First-principles data

- P63mc CdS(10-10) on P21/m V2O5(001): r²SCAN+rVV10 with HSE06 band edges barrier height for holes going from CdS to V₂O₅ 1.97 eV, barrier height for electrons going from V₂O₅ to CdS 1.33 eV